BaGeS3 (space group C2/m, no. 12) by r2SCAN+rVV10 → hole effective mass along a direction 19° from [10−1] 0.60 m_e, hole effective mass along a direction 23° from [101] 3.9 m_e, b-axis hole effective mass 4.5 m_e
Ba2CuMoO6 (space group C2/m, no. 12) by r2SCAN → hole effective mass along a direction 12° from [101] 1.4 m_e, hole effective mass along a direction 13° from [10−1] 6.3 m_e, b-axis hole effective mass 8.6 m_e
Y4NiMn3O12 (space group P-1, no. 2) by r2SCAN+U → hole effective mass along a direction 5° from [1−10] 0.62 m_e, m_h at 11° to the (001) plane normal 1.8 m_e, hole effective mass along a direction 12° from [110] 3.4 m_e
α-CoI2 by r2SCAN+U+rVV10 → basal-plane hole effective mass 1.1 m_e, effective mass of holes in the c direction 32 m_e